r2SCAN gives V2WOs (Fm-3m) a mean Bader effective charge Q_B of V of 1.03 e, a mean Bader effective charge Q_B of W of -0.34 e and a mean Bader effective charge Q_B of Os of -1.72 e. r2SCAN gives AgMnCr4S8 (F-43m) a mean Bader effective charge Q_B of Ag of 0.48 e, a mean Bader effective charge Q_B of Mn of 1.28 e, a mean Bader effective charge Q_B of Cr of 1.41 e and a mean Bader effective charge Q_B of S of -0.92 e. r2SCAN gives Ca4ScTa3N8 (R-3m) a mean Bader effective charge Q_B of Ca of 1.38 e, a mean Bader effective charge Q_B of Sc of 1.87 e, a mean Bader effective charge Q_B of Ta of 2.41 e and a mean Bader effective charge Q_B of N of -1.83 e. r²SCAN+U gives LaCrGeO5 (Pbam) a mean Bader effective charge Q_B of La of 2.21 e, a mean Bader effective charge Q_B of Cr of 1.87 e, a mean Bader effective charge Q_B of Ge of 2.48 e and a mean Bader effective charge Q_B of O of -1.31 e. r2SCAN gives MoFeNi6 (P4/mmm) a mean Bader effective charge Q_B of Mo of 0.75 e, a mean Bader effective charge Q_B of Fe of 0.54 e and a mean Bader effective charge Q_B of Ni of -0.21 e. r2SCAN predicts that NbMo5 (C2/m) has a mean Bader effective charge Q_B of Nb of 0.67 e and a mean Bader effective charge Q_B of Mo of -0.13 e. r²SCAN+U gives RbCe2Br7 (Cmmm) a mean Bader effective charge Q_B of Rb of 0.92 e, a mean Bader effective charge Q_B of Ce of 2.01 e and a mean Bader effective charge Q_B of Br of -0.71 e. r²SCAN+rVV10 gives NiAu2Bi4 (R-3m) a mean Bader effective charge Q_B of Ni of -0.17 e, a mean Bader effective charge Q_B of Au of -0.63 e and a mean Bader effective charge Q_B of Bi of 0.36 e.